First-principles data

DFT (r2SCAN) run on orthorhombic Ba2PdSi3 (Fmmm, #69) finished: energy above hull = 0.0 meV/atom, cohesive energy = 4.34 eV/atom, states at Fermi level = 0.58 per eV per atom, unenhanced Sommerfeld coefficient = 8.28 mJ/(mol K²), density = 5.01 g/cm³
DFT (r2SCAN) run on tetragonal AlSr8 (I4/mmm, #139) finished: energy above hull = 105 meV/atom, cohesive energy = 1.95 eV/atom, states at Fermi level = 0.80 per eV per atom, unenhanced Sommerfeld coefficient = 17.01 mJ/(mol K²), density = 2.80 g/cm³